Simulation summary

crystal	space group	theory	volume of the unit cell [Å³]	number of atoms in the cell
Cu	Fm-3m	LDA	43.74	4